DFT results

| compound | symmetry | system | method | result |
|---|---|---|---|---|
| AgNiIrF6 | P-31c | evaluated at temperature T = 600 K | r2SCAN+U | median phonon group velocity (heat-carrying modes, minimum-κ direction) 1.1 km/s; median τ of heat-carrying phonons along the direction of lowest κ 3.5 ps |
| K2Sn2Si2O7 | P-3m1 | evaluated at temperature T = 600 K | r2SCAN meta-GGA | median phonon group velocity (heat-carrying modes, minimum-κ direction) 2.1 km/s; median τ of heat-carrying phonons along the direction of lowest κ 3.5 ps |
| BaRhIrO6 | P312 | evaluated at temperature T = 600 K | r2SCAN meta-GGA | median phonon group velocity (heat-carrying modes, minimum-κ direction) 1.5 km/s; median τ of heat-carrying phonons along the direction of lowest κ 5.7 ps |
| beta′-molybdenum trioxide | - | evaluated at temperature T = 600 K | r2SCAN meta-GGA | median phonon group velocity (heat-carrying modes, minimum-κ direction) 1.9 km/s; median τ of heat-carrying phonons along the direction of lowest κ 1.3 ps |
| praseodymium oxybromide (PrOBr) | P4/nmm | evaluated at temperature T = 600 K | r2SCAN+rVV10 | v_median of heat carriers along the axis of largest κ 2.0 km/s; median phonon lifetime (heat-carrying modes, κ_max direction) 3.0 ps |
| Pr2Mn2O3Se2 | I4/mmm | at 300 K | r2SCAN meta-GGA | median phonon group velocity (heat-carrying modes, minimum-κ direction) 1.3 km/s; median τ of heat-carrying phonons along the direction of lowest κ 4.6 ps |
| AgAsO4 | C2/c | evaluated at temperature T = 600 K | r2SCAN meta-GGA | v_median of heat carriers along the axis of largest κ 2.2 km/s; median phonon lifetime (heat-carrying modes, κ_max direction) 7.3 ps |
| La3AgSiS7 | P6_3 | evaluated at temperature T = 600 K | r2SCAN meta-GGA | v_median of heat carriers along the axis of largest κ 1.8 km/s; median phonon lifetime (heat-carrying modes, κ_max direction) 5.8 ps |
| PbNi(SeO3)2 | Cmc2_1 | evaluated at temperature T = 300 K | r2SCAN+U | median phonon group velocity (heat-carrying modes, minimum-κ direction) 1.4 km/s; median τ of heat-carrying phonons along the direction of lowest κ 7.0 ps |
| TlV3O6(SeO3)2 | P63 | at 300 K | r2SCAN+rVV10 | median vg of heat-carrying phonons 1.5 km/s |
| RbIn(SeO3)2 | Pnma | evaluated at temperature T = 300 K | r2SCAN meta-GGA | median phonon group velocity (heat-carrying modes, minimum-κ direction) 1.3 km/s; median τ of heat-carrying phonons along the direction of lowest κ 8.1 ps |
| TlAcI | R-3m | at 300 K | r2SCAN+rVV10 | median phonon group velocity (heat-carrying modes, minimum-κ direction) 0.51 km/s; median τ of heat-carrying phonons along the direction of lowest κ 41 ps |
| BiSbTe | Pnma | at 600 K | r2SCAN+rVV10 | median phonon group velocity (heat-carrying modes, minimum-κ direction) 0.86 km/s; median τ of heat-carrying phonons along the direction of lowest κ 12 ps |
| nickel sulfate (NiSO4) | P2_1/m | evaluated at temperature T = 300 K | r2SCAN+U+rVV10 | v_median of heat carriers along the axis of largest κ 2.7 km/s; median phonon lifetime (heat-carrying modes, κ_max direction) 6.4 ps |
| cadmium bromide (CdBr2) | R-3m | evaluated at temperature T = 300 K | r2SCAN+rVV10 | v_median of heat carriers along the axis of largest κ 1.3 km/s; median phonon lifetime (heat-carrying modes, κ_max direction) 6.1 ps |
| TlFeBr3 | Pnma | evaluated at temperature T = 300 K | r2SCAN+U+rVV10 | v_median of heat carriers along the axis of largest κ 0.99 km/s; median phonon lifetime (heat-carrying modes, κ_max direction) 4.2 ps |